First-principles data

With r2SCAN meta-GGA, we obtain for La2Fe5Si4 (Fmmm, #69) a shear modulus of 56.4 GPa, a Young's modulus of 143 GPa, a Poisson coefficient of 0.27, a ρ_calc of 6.04 g/cc, a bulk modulus under hydrostatic loading of 101 GPa and a universal anisotropy index A^U of 0.69.